UTe4Br5 (space group P-1) was studied in r2SCAN+rVV10, where its U-projected spin moment magnitude from a calculation with spin-orbit coupling equals 1.84 μ_B.